Simulation summary

HSE06 predicts that Ga$_{3}$Al$_{2}$N$_{3}$As$_{2}$ in C2, no. 5 (-1.5% biaxial strain in the (001) plane) has a first-shell Ga bond distance (max.) of 2.035 angstrom and an ε$_{⊥}$ (normal to the (001) plane) of 1.249 %.